DFT results

Within PBEsol+DMFT, InCoIrLu (space group Imm2) is found to have a coefficient of the T-linear term in the electronic heat capacity of 4.464 mJ/(mol K²).
Within r2SCAN meta-GGA, CuPdTa3 (space group I4mm) is found to have a distance to the convex hull of 0.0 meV/atom, an E_coh per atom of 6.54 eV per atom, a DOS(EF) of 0.55 per eV per atom, a Sommerfeld parameter γ from the bare DOS at EF of 6.55 mJ/(mol K²), a calculated density of 14.7 g/cc and a formation energy with SOC of -0.165 eV per atom.
Within PET-MAD, harmonic, on a structure that the potential relaxed and DFT didn't, In2TeS5 (space group P-1) is found to have an edge ratio ν_high/ν_low of the lowest-lying vibrational band gap predicted by an ML potential (1 for a gapless spectrum) of 1.02, a zero-point energy from a machine-learned potential of 33.8 meV/atom and a vibrational entropy at 298 K from a machine-learning potential of 269.6 J/(mol K).
TaPd12Al3 (space group P4/mmm) was studied in r2SCAN meta-GGA, where its distance to the convex hull equals 22 meV/atom, its E_coh per atom equals 4.85 eV per atom, its DOS(EF) equals 0.46 per eV per atom, its Sommerfeld parameter γ from the bare DOS at EF equals 17.3 mJ/(mol K²), its calculated density equals 10.86 g/cc and its formation energy with SOC equals -0.604 eV per atom.
Within r2SCAN meta-GGA, PtCo3N (space group Pm-3m) is found to have a distance to the convex hull of 58 meV/atom, an E_coh per atom of 4.97 eV per atom, a DOS(EF) of 0.86 per eV per atom, a Sommerfeld parameter γ from the bare DOS at EF of 10.10 mJ/(mol K²), a calculated density of 11.76 g/cc and a formation energy with SOC of -0.026 eV per atom.
Within r²SCAN, harmonic, HfNb3C4 (space group Pm-3m) is found to have an edge wavenumber ratio ν_high/ν_low for the first gap in the r2SCAN lattice vibration spectrum (1 in the absence of a gap) of 2.05, a zero-point energy EZP from r2SCAN phonons of 69.2 meV/atom and a lattice vibrational entropy (r2SCAN, T = 298 K) of 149.6 J/(mol K).
CoLaSrO4 (space group I4mm) was studied in r²SCAN+U, where its phonon entropy Sph(50 K) equals 7.7 J/(mol K), its phonon entropy Sph(100 K) equals 35.0 J/(mol K), its phonon entropy Sph(200 K) equals 97.3 J/(mol K), its phonon entropy Sph(298 K) equals 149.1 J/(mol K), its phonon entropy Sph(600 K) equals 257.6 J/(mol K) and its phonon entropy Sph(1000 K) equals 343.7 J/(mol K).
AlRuMo (space group I4mm) was studied in PBEsol+DMFT, where its coefficient of the T-linear term in the electronic heat capacity equals 4.011 mJ/(mol K²).
CuCo2S4 (space group Fd-3m) was studied in r2SCAN meta-GGA, where its distance to the convex hull equals 0.0 meV/atom, its E_coh per atom equals 4.11 eV per atom, its DOS(EF) equals 0.58 per eV per atom, its Sommerfeld parameter γ from the bare DOS at EF equals 9.52 mJ/(mol K²) and its calculated density equals 4.91 g/cc. Experiment gives CuCo2S4 (Fd-3m) a density of 4.83 g/cm³ (carrollite, calculated from X-ray cell).
Within PBEsol+DMFT, the (110) surface of RhPdNiAl (space group F-43m) (6.3 Å film) is found to have a coefficient of the T-linear term in the electronic heat capacity of 64.64 mJ/(mol K²).
Within PBEsol+DMFT, Mo3Ta2C2N3 (space group P3m1) is found to have a coefficient of the T-linear term in the electronic heat capacity of 5.13 mJ/(mol K²).
NbGdSr2O6 (space group P21/c) was studied in r2SCAN meta-GGA, where its phonon entropy Sph(50 K) equals 20 J/(mol K), its phonon entropy Sph(100 K) equals 70 J/(mol K), its phonon entropy Sph(200 K) equals 166 J/(mol K), its phonon entropy Sph(298 K) equals 243 J/(mol K), its phonon entropy Sph(600 K) equals 399 J/(mol K) and its phonon entropy Sph(1000 K) equals 522 J/(mol K).
Pd3SrO6 (space group Cmmm) was studied in r2SCAN meta-GGA, where its phonon entropy Sph(50 K) equals 10 J/(mol K), its phonon entropy Sph(100 K) equals 41 J/(mol K), its phonon entropy Sph(200 K) equals 115 J/(mol K), its phonon entropy Sph(298 K) equals 182 J/(mol K), its phonon entropy Sph(600 K) equals 331 J/(mol K) and its phonon entropy Sph(1000 K) equals 453 J/(mol K).
Y6In2BO (space group Fm-3m) was studied in r2SCAN meta-GGA, where its distance to the convex hull equals 0.0 meV/atom, its E_coh per atom equals 4.93 eV per atom, its DOS(EF) equals 0.34 per eV per atom, its Sommerfeld parameter γ from the bare DOS at EF equals 8.1 mJ/(mol K²) and its calculated density equals 5.53 g/cc.
Within r²SCAN+U, CoBaTeO6 (space group C2) is found to have a phonon entropy Sph(50 K) of 16.2 J/(mol K), a phonon entropy Sph(100 K) of 49.5 J/(mol K), a phonon entropy Sph(200 K) of 117.0 J/(mol K), a phonon entropy Sph(298 K) of 175.5 J/(mol K), a phonon entropy Sph(600 K) of 307.8 J/(mol K) and a phonon entropy Sph(1000 K) of 415.8 J/(mol K).
In6Ba11O3 (space group I4/mcm) was studied in r2SCAN meta-GGA, where its distance to the convex hull equals 0.0 meV/atom, its E_coh per atom equals 3.48 eV per atom, its DOS(EF) equals 0.66 per eV per atom, its Sommerfeld parameter γ from the bare DOS at EF equals 31.0 mJ/(mol K²) and its calculated density equals 5.56 g/cc.